crystal; space group; functional; cell volume [Å³]; number of atoms in the cell; volume per atom [Å³]
Al1 As1 Ga2 Se1 Te2; Cm, monoclinic; r2SCAN+rVV10; 380.4; 14; 27.17